DFT results

r²SCAN+rVV10 shifted to the HSE06 gap predicts that KNdCdCl6 (P-31c) has a refractive index at long wavelengths of 1.70, an electronic permittivity of 2.88, a refractive index at 589 nm of 1.72, a birefringence at long wavelengths of 0.024, a birefringence at 589 nm of 0.026 and a Abbe number of 38.

HSE06+D3(BJ) predicts that As substituting for Se (site 5 of 6) in Sn2SSe3 (P1) (1 in 12) has a calculated gap between filled and empty levels of 0.000 eV.

SevenNet-l3i5 (machine-learned potential) predicts that cubic ZnMn<sub>4</sub>Hf (F-43m) has a longitudinal speed of sound in a polycrystal of 4.452 km/s, a transverse speed of sound in a polycrystal of 2.275 km/s and an elastic Debye temperature of 322.9 K.

r2SCAN meta-GGA predicts that monoclinic PtPdRu<sub>2</sub> (P2/m) has a shear modulus of 119 GPa and a Young's modulus of 311 GPa.

optB88-vdW gives trigonal Pt<sub>2</sub>LaCaAs<sub>2</sub> (P-3m1) a lowest optical phonon at the zone centre (negative if imaginary) of 27.98 cm⁻¹.

r2SCAN meta-GGA predicts that Co22B6Sb (Fm-3m) has a states at Fermi level with spin-orbit coupling of 0.52 per eV per atom.

r2SCAN meta-GGA predicts that rhombohedral SnAg<sub>8</sub>Ca<sub>3</sub> (R3m) has a calculated band gap of 0.00 eV.

r²SCAN with spin–orbit coupling predicts that hole transport in triclinic K<sub>2</sub>CdCr<sub>2</sub>O<sub>8</sub>·2H<sub>2</sub>O (P-1) has a Seebeck coefficient at 900 K (doping 1e+18 per cm³) of 776 μV/K, a Seebeck coefficient at 900 K (doping 1e+19 per cm³) of 577 μV/K, a Seebeck coefficient at 900 K (doping 1e+20 per cm³) of 379 μV/K and a Seebeck coefficient at 900 K (doping 1e+21 per cm³) of 186 μV/K.

DFT-LDA predicts that TaPt3 (Pmmn) (remark: doubtful: it includes the strain energy of another functional's geometry) has a formation energy of -0.74 eV per atom.

r²SCAN+U gives trigonal NiPbKF<sub>6</sub> (P312) an electron mass (in the ab plane) of 2.1 m_e and an electron mass (along c) of 40 m_e.

r2SCAN meta-GGA predicts that monoclinic PtBa<sub>8</sub>As<sub>2</sub> (C2/m) has a field gradient Vzz (As) of -2.41 ×10²¹ V/m², a field gradient's asymmetry (As) of 0.01, a quadrupole coupling size (As) of 18.1 MHz and a highest NQR line (As) of 9.05 MHz.

r²SCAN+rVV10 predicts that orthorhombic La<sub>4</sub>GeBiN (Cmcm) has a shear modulus of 26.8 GPa, a Young's modulus of 70.6 GPa, a Poisson ratio of 0.32, a density of 6.96 g/cm³, a hydrostatic bulk modulus of 63.9 GPa and a universal anisotropy index of 0.79.